DFT results

Task: estimate the PBEsol+DMFT result for Pt2NiGa (space group I4/mmm).
Answer: γ 15.608 mJ/(mol K²)